First-principles data

MgTi2(PO4)3 (space group R-3c)
functional: r2SCAN
volume: 12.1 Å³ per atom